SiSe₂ (I4̄2d, tetragonal), at 600 kelvin by r2SCAN+rVV10 -> lattice thermal conductivity within one 100 nm grain (a) 2.4 W/(m K), lattice thermal conductivity within one 100 nm grain (b) 2.4 W/(m K), lattice thermal conductivity within one 100 nm grain (c) 2.7 W/(m K)
Cu₂MgSnTe₄ (I4̄2m, tetragonal), hole carriers by r2SCAN+SOC (remark: The undoped crystal's own electrons and holes change the coefficient by 10 μV/K or more up to 10¹⁹ per cm³ at 600 K and up to 10²⁰ at 900 K, and the second set's often at heavier doping and lower temperature too. Those values, of which some even have their sign reversed, hang on the gap, and on giving electrons and holes the same relaxation time. r2SCAN usually makes a gap too narrow. HSE06 gives these bands a gap of 0.75 eV) -> Seebeck coefficient at 600 K (doping 1e+18 per cm³) -14 μV/K, Seebeck coefficient at 600 K (doping 1e+19 per cm³) 269 μV/K, Seebeck coefficient at 600 K (doping 1e+20 per cm³) 175 μV/K, Seebeck coefficient at 600 K (doping 1e+21 per cm³) 71 μV/K
GdScS3 (Pnma), at 300 K by r²SCAN -> lattice thermal conductivity within one 100 nm grain (a) 1.6 W/(m K), lattice thermal conductivity within one 100 nm grain (b) 1.7 W/(m K), lattice thermal conductivity within one 100 nm grain (c) 1.5 W/(m K)
TaMn₄Al (F4̄3m, cubic) by r²SCAN -> interband ε2 (0.5 eV) 92, interband ε2 (0.75 eV) 49, interband ε2 (1 eV) 47, interband ε2 (1.25 eV) 47, interband ε2 (1.5 eV) 41, interband ε2 (2 eV) 31
Tl8Al4Si2Te3Se11 (P1) by r2SCAN+rVV10 -> formation energy -0.64 eV/atom
RbKAuAs (P2₁/m, monoclinic), -2.25% (010) biaxial strain, out-of-plane dimension fixed by SG4 (remark: doubtful) -> mean electronic relative permittivity 7.215, long-wavelength refractive index (mean over directions) 2.686
TiWN₂ (P6₃/mmc, hexagonal) by GGA-PBEsol -> formation energy -1.03 eV/atom
amorphous HfSiO₄ covered by NiTl by r²SCAN (remark: a learned potential made the glass) -> work function of the parted electrode 3.544 eV, unrelaxed work of separation 0.264 J/m²
rock-salt NbC (Fm-3m), (111) surface, ending in half a plane of Nb over C by r²SCAN -> tensile surface stress averaged over directions 0.5 N/m
Ti₆BAs₂ (P6̄2m, hexagonal) by r²SCAN -> quadrupole coupling size (As) 5.74 MHz, highest NQR line (As) 2.87 MHz
ScVFe₂ (P4/mmm, tetragonal) by vdW-DF3-opt2 -> bulk modulus 179 GPa
ordered ZnSnSb₁.₅As₀.₅ (C2, monoclinic), electron transport by r2SCAN+SOC (remark: The undoped crystal's own electrons and holes change the coefficient by 10 μV/K or more up to 10¹⁸ per cm³ at 300 K, up to 10¹⁹ at 600 K and up to 10¹⁹ at 900 K, and the second set's often at heavier doping and lower temperature too. Those values hang on the gap, and on giving electrons and holes the same relaxation time. r2SCAN usually makes a gap too narrow. HSE06 gives these bands a gap of 0.35 eV) -> Seebeck coefficient at 300 K (doping 1e+20 per cm³) -48 μV/K